Calculated properties

- CuF3 [R-3c], bands: r2scan, kelvin: 600: r2SCAN+DMFT on the frontier bands at 600 K instantaneous m_loc along one axis (DMFT, frontier bands) 1.98 μB